Computed values

[r2SCAN+rVV10] Ga₄FeN₅ (Cmc2₁, No. 36): theoretical least direct gap = 2.11 eV
[r2SCAN] ordered Mg₀.₅Cd₀.₅O (Fd-3m, No. 227): hole mass in the heaviest direction = 2.183 mₑ, holes' distance to the next band at their edge = 0.00 eV
[r2SCAN+rVV10] MnLiSb (P4₂22, No. 93): largest altermagnetic splitting = 0.29 eV, mean altermagnetic splitting = 0.034 eV, lead of the best altermagnetic order over the best other = 12.4 meV per magnetic atom
[r2SCAN] rock-salt GdP: density = 6.60 g/cm³, energy above competing phases = -377 meV/atom, cohesive energy = 5.49 eV/atom, states at Fermi level = 0.08 per eV per atom; vs experimental value: density 6.668 g/cm³ (X-ray)
[DD-RSH-CAM with spin-orbit coupling] In₂Cd₇Te₁₀ (C2, No. 5): theoretical excess of the least direct gap over the band gap by DD-RSH-CAM = 0.00 eV
[PET-OMAD-S (machine-learned potential)] Al₃SbAs₂ (I-4m2, No. 119): shear modulus (Hill average) = 32.39 GPa, Young's modulus (Hill average) = 82.43 GPa, elastic constant C11 = 109.1 GPa, elastic constant C12 = 26.32 GPa, elastic constant C13 = 46.33 GPa, elastic constant C33 = 87.73 GPa
[r2SCAN] PdNiCo₂ (P4/nmm, No. 129): net moment = 1.22 μB/atom
[r2SCAN+rVV10] PbTlTeI (Cmc2₁, No. 36): volume = 36.3 Å³/atom